With MS-B86bl, we obtain for cubic GaNiPdHf in No. 216 a unit-cell volume of 239.1 Å³ and a number of formula units Z of 4. Calculations on tetragonal Ir3Fe in No. 123 with r2SCAN yield a unit-cell volume (4 atoms) of 55.13 Å³.